Calculated properties

| Formula | Space group | Functional | Rigidity modulus [GPa] | Tensile modulus [GPa] | Poisson's ratio σ | ρ [g/cm^3] | Hydrostatic bulk modulus [GPa] | Universal anisotropy index A^U |
|---|---|---|---|---|---|---|---|---|
| Mg2NiSbO6 | P2_1/m | r2SCAN+U | 77.5 | 201 | 0.30 | 5.34 | 160 | 0.47 |
| La3MgAlTe7 | P63 | r2SCAN+rVV10 | 18.5 | 48.2 | 0.30 | 5.91 | 39.7 | 1.4 |